At the r²SCAN level, a ZrIr(100) slab [Pm-3m, #221] (terminated by half a layer of Ir over Zr) shows an outward displacement of the outermost Ir atoms relative to the slab centre of -0.28 angstrom.

At the r²SCAN level, a SrZrGe$_{2}$O$_{7}$(100) slab [C2, #5] (terminated by GeO over O) shows an outward displacement of the outermost Ge atoms relative to the slab centre of -1.13 angstrom and an outward displacement of the outermost O atoms relative to the slab centre of -0.17 angstrom.